Q: What does r2SCAN give for AgAlGeO4 (space group I-4) (remark: signs depend on the cell's orientation)?
A: The purely electronic Pockels coefficient r13 is 0.21 pm/V, the purely electronic Pockels coefficient r51 is 0.21 pm/V, the purely electronic Pockels coefficient r63 is -0.10 pm/V and the purely electronic Pockels coefficient r41 is -0.10 pm/V.

Q: What does r2SCAN give for Ca3Pt4Zn4 (space group Immm)?
A: The partial DOS of Ca 3d states at EF per eV and Ca atom is 0.26, the partial DOS of Pt 5d states at EF per eV and Pt atom is 0.19 and the partial DOS of Zn 3d states at EF per eV and Zn atom is 0.008.

Task: estimate the r2SCAN result for Hf2MoSn (space group P4/mmm).
Answer: interband ε2 at 3 eV 20 and interband ε2 at 5 eV 8.9

Q: What does PBEsol give for SrAl2Si2O8 (space group P-3) (remark: without LO-TO splitting)?
A: The top zone-centre optical mode is 1160 cm-1.